Ca7NbSi2N9 in P21/m, electrons
functional: r²SCAN + spin-orbit coupling
600 K Seebeck coefficient when doped to 1e+18 carriers per cubic centimeter: -574 μV K⁻¹
600 K Seebeck coefficient when doped to 1e+19 carriers per cubic centimeter: -376 μV K⁻¹
600 K Seebeck coefficient when doped to 1e+20 carriers per cubic centimeter: -188 μV K⁻¹
600 K Seebeck coefficient when doped to 1e+21 carriers per cubic centimeter: -41 μV K⁻¹

4H-Ge in P6₃/mmc, hole-type charge carriers
functional: r²SCAN + spin-orbit coupling
remark: The undoped crystal's own electrons and holes change the coefficient by 10 μV/K or more up to 10¹⁸ per cm³ at 300 K, up to 10¹⁹ at 600 K and up to 10²⁰ at 900 K, and the second set's often at heavier doping and lower temperature too. Those values, of which some even have their sign reversed, hang on the gap, and on giving electrons and holes the same relaxation time. r2SCAN usually makes a gap too narrow
600 K Seebeck coefficient when doped to 1e+18 carriers per cubic centimeter: -115 μV K⁻¹
600 K Seebeck coefficient when doped to 1e+19 carriers per cubic centimeter: 208 μV K⁻¹
600 K Seebeck coefficient when doped to 1e+20 carriers per cubic centimeter: 129 μV K⁻¹

triclinic Sr₃P₄O₁₃ in P1̄, hole-type charge carriers
functional: HSE06 + spin-orbit coupling
remark: The holes are so heavy that they may hop rather than move in bands, which the calculation assumes
600 K Seebeck coefficient when doped to 1e+18 carriers per cubic centimeter: 745 μV K⁻¹
600 K Seebeck coefficient when doped to 1e+19 carriers per cubic centimeter: 546 μV K⁻¹
600 K Seebeck coefficient when doped to 1e+20 carriers per cubic centimeter: 347 μV K⁻¹
600 K Seebeck coefficient when doped to 1e+21 carriers per cubic centimeter: 142 μV K⁻¹

monoclinic Nb₂O₅ in C2, hole-type charge carriers
functional: HSE06 + spin-orbit coupling
600 K Seebeck coefficient when doped to 1e+18 carriers per cubic centimeter: 654 μV K⁻¹
600 K Seebeck coefficient when doped to 1e+19 carriers per cubic centimeter: 457 μV K⁻¹
600 K Seebeck coefficient when doped to 1e+20 carriers per cubic centimeter: 264 μV K⁻¹
600 K Seebeck coefficient when doped to 1e+21 carriers per cubic centimeter: 114 μV K⁻¹

monoclinic SnLaF₇ in P2₁/c, negative charge carriers (e⁻)
functional: HSE06 + spin-orbit coupling
600 K Seebeck coefficient when doped to 1e+18 carriers per cubic centimeter: -563 μV K⁻¹
600 K Seebeck coefficient when doped to 1e+19 carriers per cubic centimeter: -366 μV K⁻¹
600 K Seebeck coefficient when doped to 1e+20 carriers per cubic centimeter: -180 μV K⁻¹

tetragonal Ga₂Se₅ in I4/m, negative charge carriers (e⁻)
functional: r²SCAN + spin-orbit coupling
600 K Seebeck coefficient when doped to 1e+18 carriers per cubic centimeter: -658 μV K⁻¹
600 K Seebeck coefficient when doped to 1e+19 carriers per cubic centimeter: -461 μV K⁻¹
600 K Seebeck coefficient when doped to 1e+20 carriers per cubic centimeter: -270 μV K⁻¹
600 K Seebeck coefficient when doped to 1e+21 carriers per cubic centimeter: -106 μV K⁻¹

orthorhombic ZnCd₂MgO₄ in Imma, negative charge carriers (e⁻)
functional: r²SCAN + spin-orbit coupling
remark: The undoped crystal's own electrons and holes change the coefficient by 10 μV/K or more up to 10¹⁸ per cm³ at 900 K, and the second set's often at heavier doping and lower temperature too. Those values hang on the gap, and on giving electrons and holes the same relaxation time. r2SCAN usually makes a gap too narrow. HSE06 gives these bands a gap of 1.92 eV
600 K Seebeck coefficient when doped to 1e+18 carriers per cubic centimeter: -382 μV K⁻¹
600 K Seebeck coefficient when doped to 1e+19 carriers per cubic centimeter: -194 μV K⁻¹
600 K Seebeck coefficient when doped to 1e+20 carriers per cubic centimeter: -62 μV K⁻¹

triclinic V₂Ba₂O₇ in P1̄, hole-type charge carriers
functional: r²SCAN + spin-orbit coupling
remark: The holes are so heavy that they may hop rather than move in bands, which the calculation assumes
600 K Seebeck coefficient when doped to 1e+18 carriers per cubic centimeter: 764 μV K⁻¹
600 K Seebeck coefficient when doped to 1e+19 carriers per cubic centimeter: 566 μV K⁻¹
600 K Seebeck coefficient when doped to 1e+20 carriers per cubic centimeter: 367 μV K⁻¹
600 K Seebeck coefficient when doped to 1e+21 carriers per cubic centimeter: 164 μV K⁻¹

Ba5Bi2O2 in P4/mmm, holes
functional: r²SCAN + spin-orbit coupling
remark: The undoped crystal's own electrons and holes change the coefficient by 10 μV/K or more up to 10¹⁸ per cm³ at 300 K, up to 10¹⁹ at 600 K and up to 10¹⁹ at 900 K, and the second set's often at heavier doping and lower temperature too. Those values hang on the gap, and on giving electrons and holes the same relaxation time. r2SCAN usually makes a gap too narrow. HSE06 gives these bands a gap of 0.16 eV
600 K Seebeck coefficient when doped to 1e+18 carriers per cubic centimeter: 28 μV K⁻¹
600 K Seebeck coefficient when doped to 1e+19 carriers per cubic centimeter: 123 μV K⁻¹
600 K Seebeck coefficient when doped to 1e+20 carriers per cubic centimeter: 97 μV K⁻¹

KSr(CO3)F in P-6m2, electrons
functional: HSE06 + spin-orbit coupling
600 K Seebeck coefficient when doped to 1e+18 carriers per cubic centimeter: -520 μV K⁻¹
600 K Seebeck coefficient when doped to 1e+19 carriers per cubic centimeter: -324 μV K⁻¹
600 K Seebeck coefficient when doped to 1e+20 carriers per cubic centimeter: -143 μV K⁻¹

orthorhombic Sn₂CaO₄ in Imma, negative charge carriers (e⁻)
functional: HSE06 + spin-orbit coupling
600 K Seebeck coefficient when doped to 1e+18 carriers per cubic centimeter: -582 μV K⁻¹
600 K Seebeck coefficient when doped to 1e+19 carriers per cubic centimeter: -388 μV K⁻¹
600 K Seebeck coefficient when doped to 1e+20 carriers per cubic centimeter: -219 μV K⁻¹
600 K Seebeck coefficient when doped to 1e+21 carriers per cubic centimeter: -82 μV K⁻¹

LiSi in I41/a, electrons
functional: r²SCAN + spin-orbit coupling
remark: The undoped crystal's own electrons and holes change the coefficient by 10 μV/K or more up to 10¹⁹ per cm³ at 300 K, up to 10²⁰ at 600 K and up to 10²⁰ at 900 K, and the second set's often at heavier doping and lower temperature too. Those values hang on the gap, and on giving electrons and holes the same relaxation time. r2SCAN usually makes a gap too narrow. HSE06 gives these bands a gap of 0.23 eV
600 K Seebeck coefficient when doped to 1e+18 carriers per cubic centimeter: -43 μV K⁻¹
600 K Seebeck coefficient when doped to 1e+19 carriers per cubic centimeter: -84 μV K⁻¹
600 K Seebeck coefficient when doped to 1e+20 carriers per cubic centimeter: -189 μV K⁻¹
600 K Seebeck coefficient when doped to 1e+21 carriers per cubic centimeter: -84 μV K⁻¹